Q: What does HSE06 give for interstitial selenium (Se(i)) in magnesium cadmium selenide Mg2Cd3Se5 [No. 119]?
A: The double donor level (2+/1+) above Ev is 0.12 eV, the double donor level (2+/1+) below Ec is 2.13 eV, the donor level (1+/0) above Ev is 0.45 eV and the donor level (1+/0) below Ec is 1.81 eV.

Q: What does r²SCAN give for oxygen on the phosphorus site paired with a vacant indium site (OP–VIn) in zinc blende indium phosphide [No. 216] (remark: O_P–v_In(+4) can rearrange into a lower defect; the host may rearrange around O_P–v_In(+4); O_P–v_In(+2) can rearrange into a lower defect; O_P–v_In can rearrange into a lower defect; the host may rearrange around O_P–v_In(+2); at or just beyond a band edge in HSE06)?
A: The transition level (4+/2+) above Ev is -0.35 eV.